Simulation summary

film of Bi$_{2}$O$_{2}$Se(103) on PbS(110); r²SCAN+rVV10; work of separation 0.643 J/m²; shortest distance across the interface 2.35 Å; interfacial dipole -0.106 eV